Simulation summary

CrS6V2 (P2/c)
functional: r2SCAN+rVV10
V_zz(Cr): -2.97 ×10²¹ V/m²
chromium electric field gradient (EFG) asymmetry parameter: 0.98
magnitude of the Cr quadrupole coupling constant: 10.8 MHz
highest nuclear quadrupole resonance frequency of chromium: 6.19 MHz
V_zz(V): -4.12 ×10²¹ V/m²
vanadium electric field gradient (EFG) asymmetry parameter: 0.85

BeCrKTe3 (Cmcm)
functional: r2SCAN+rVV10
V_zz(K): 0.52 ×10²¹ V/m²
potassium electric field gradient (EFG) asymmetry parameter: 0.88
magnitude of the K quadrupole coupling constant: 0.755 MHz
highest nuclear quadrupole resonance frequency of potassium: 0.423 MHz
V_zz(Be): 0.16 ×10²¹ V/m²
beryllium electric field gradient (EFG) asymmetry parameter: 0.70

BaGa7 (C2/m)
functional: r²SCAN
V_zz(Ba): -4.41 ×10²¹ V/m²
barium electric field gradient (EFG) asymmetry parameter: 0.81
magnitude of the Ba quadrupole coupling constant: 25.2 MHz
highest nuclear quadrupole resonance frequency of barium: 13.9 MHz

CdLi2O4Pb (I-42m)
functional: r²SCAN
V_zz(Cd): 8.44 ×10²¹ V/m²
cadmium electric field gradient (EFG) asymmetry parameter: 0.00
V_zz(O): 10.9 ×10²¹ V/m²
oxygen electric field gradient (EFG) asymmetry parameter: 0.52
magnitude of the O quadrupole coupling constant: 6.72 MHz
highest nuclear quadrupole resonance frequency of oxygen: 1.93 MHz

BaFePoO6 (C2)
functional: r2SCAN+U
V_zz(Ba): -9.48 ×10²¹ V/m²
barium electric field gradient (EFG) asymmetry parameter: 0.27
magnitude of the Ba quadrupole coupling constant: 54.1 MHz
highest nuclear quadrupole resonance frequency of barium: 27.4 MHz
V_zz(Fe): 0.59 ×10²¹ V/m²
iron electric field gradient (EFG) asymmetry parameter: 0.17

Al2Ge8Y11 (I4/mmm)
functional: r²SCAN
V_zz(Al): 1.54 ×10²¹ V/m²
aluminum electric field gradient (EFG) asymmetry parameter: 0.73
magnitude of the Al quadrupole coupling constant: 5.45 MHz
highest nuclear quadrupole resonance frequency of aluminum: 1.51 MHz

C16H16N2 (P21/c)
functional: r2SCAN+rVV10
V_zz(N): -10.1 ×10²¹ V/m²
nitrogen electric field gradient (EFG) asymmetry parameter: 0.11
magnitude of the N quadrupole coupling constant: 4.98 MHz
highest nuclear quadrupole resonance frequency of nitrogen: 3.87 MHz

S3SiTl2 (P-1)
functional: r2SCAN+rVV10
V_zz(Si): -2.71 ×10²¹ V/m²
silicon electric field gradient (EFG) asymmetry parameter: 0.88